First-principles data

compound; space group; theory; index of refraction for b-polarized light (589 nm); refractive index at 589 nm in a direction 35° from the a axis; refractive index at 589 nm at 38° to the c axis
monoclinic C15H16Cl4S2Sn; C2/c; r2SCAN+rVV10 shifted to the HSE06 gap; 1.81; 1.90; 2.25